Simulation summary

[r2SCAN+rVV10] non-crystalline (Hf0.47Si0.31Zr0.22)O2 (remark: a learned potential made the glass; this method failed its lab check; its conductivities tend to be low): κ_AF at 300 K = 0.732 W/(m K), coefficient of thermal diffusivity at 300 K = 0.318 mm²/s
[r2SCAN+U] Fe3O2F4 (C2): effective hole mass m_h parallel to [101] = 5.2 m₀
[r2SCAN+rVV10] 3R-MoSe2 (R3m), at 600 K: wavenumber below which vibrational modes carry 50% of the heat current = 64 cm⁻¹, wavenumber below which vibrational modes carry 90% of the heat current = 128 cm⁻¹
[r²SCAN] Tb3In5S12 (#11): stiffness coefficient c11 = 123 GPa, stiffness coefficient c12 = 48.4 GPa, stiffness coefficient c13 = 50.2 GPa, stiffness coefficient c22 = 124 GPa, stiffness coefficient c23 = 30.6 GPa, stiffness coefficient c33 = 97.5 GPa
[r²SCAN] Y6Mg23Ga (#225): mean Bader charge on yttrium atoms = 1.37 e, mean Bader charge on magnesium atoms = -0.25 e, mean Bader charge on gallium atoms = -2.39 e
[r2SCAN+rVV10] La3AlVSe7 (P63): Pugh's ductility index (B/G) = 2.10, longitudinal sound velocity = 3.92 km/s, transverse wave speed c_T = 2.11 km/s, Debye sound velocity v_D = 2.36 km/s, Debye characteristic temperature = 239 K, minimal lattice thermal conductivity (k_min) = 0.52 W/(m K)
[r2SCAN+rVV10] InSnSiN3 (Pm): ρ_calc = 4.59 g/cm3, E_compound − E_competing phases = 134 meV/atom, cohesive energy (E_coh) = 4.66 eV per atom, DOS at E_F = 0.17 per eV per atom
[r²SCAN] Rh3Se2 (C2/c): Rh 4d electron count per atom (filled states) = 8.2, occupied Rh 4d band center relative to the Fermi level = -2.57 eV, Se 4p electron count per atom (filled states) = 4.1, occupied Se 4p band center relative to the Fermi level = -5.25 eV